Computed values

- Ca3Pt3Ga8 [Immm]: DFT (r2SCAN) Im ε_inter at ħω = 3 eV 14, Im ε_inter at ħω = 5 eV 6.3
- a-Si0.82La0.13Sr0.05OxNy (N/(N+O) = 0.66): DFT (r2SCAN) (remark: a learned potential made the glass) ε_s 10.452